Computed values

* lanthanum iron aluminum sulfide La3FeAlS7 (space group P6_3): r²SCAN (remark: without LO-TO splitting) highest optical phonon frequency at Γ 479 cm^-1
* Co4PtSi5 (space group P4/m): SevenNet-l3i5 (machine-learned potential) single-crystal elastic constant C11 233.7 GPa, single-crystal elastic constant C12 232.0 GPa, single-crystal elastic constant C13 160.3 GPa, single-crystal elastic constant C33 290.9 GPa, single-crystal elastic constant C44 -81.81 GPa
* cubic GaN (110) grown on rhombohedral B6As (10-11): r2SCAN+rVV10 shortest interatomic distance across the interface 1.55 Å, interfacial dipole energy -1.09 eV
* CaRh3Sn2 intermetallic (space group P6mm): r²SCAN electronic density of states at the Fermi level N(EF) 0.45 per eV per atom
* gallium oxide Ga2O3 (space group Pbcn), Si-on-Ga substitution, in the growth that favours it most: r2SCAN with HSE06 band edges defect formation energy at mid-gap 0.08 eV
* BiGaAsO6 (space group P-31c): r²SCAN CIELAB lightness L* 49, redness (a*) -5, CIE 1976 b* coordinate 2, CIELAB chroma C* 5
* Ta4Pt (space group Fmmm): PBEsol average DOS within approximately ±0.4 eV of the Fermi level 0.996 states/eV per atom, maximum zone-centre vibrational frequency of the computational cell 192.0 cm^-1
* pyrochlore Cd2Ta2O7: PBEsol (remark: without LO-TO splitting) highest optical phonon frequency at Γ 908 cm^-1